Simulation summary

[HSE06] tetragonal HfMn3P2 (space group I4mm, #107), lattice parameters set to HfTi3P2 values: theoretical energy band gap = 0.00 eV
[HSE06] Na3Y3TcO8 (space group R-3m): theoretical energy band gap = 3.49 eV
[r2SCAN] monoclinic Li5MgZnAs3 (space group Cm, #8): theoretical energy band gap = 1.55 eV
[HSEsol] rhombohedral Zn2In2S5 (space group R3m, #160): theoretical energy band gap = 0.92 eV [measured: band gap = 2.5 eV (IIIa, 300 K, direct, E perpendicular to c, reflection)]